Q: What does HSEsol give for LiBiO2 (space group Pmn2_1, #31)?
A: The unit cell volume is 113.7 Å³ and the number of atoms in the cell is 8.